Calculated properties

1. CrNbC in P2/m, No. 10: PET-OMat-S (machine-learned potential) cell volume 72.27 Å³, number of atoms in the cell 6